Calculated properties

Calculations on HfZn$_{2}$Sn in P4/mmm with r²SCAN yield a mean Bader charge (Hf) of 1.26 e, a mean Bader charge (Zn) of -0.33 e and a mean Bader charge (Sn) of -0.60 e.